compound	theory	r2SCAN electron-phonon resistivity at 300 K in the lowest-resistivity direction [μΩ-cm]
Pu2C3-type thorium sesquicarbide	DFT-r2SCAN	128.22